Pb3GeS4 (space group Amm2) by TPSS (remark: doubtful: it includes the strain energy of another functional's geometry) -> ΔE_f -0.46 eV atom⁻¹
ErMg₂ (space group P6₃/mmc) by r2SCAN -> ρλ along the worst axis 17.5 ×10⁻¹⁶ Ω m²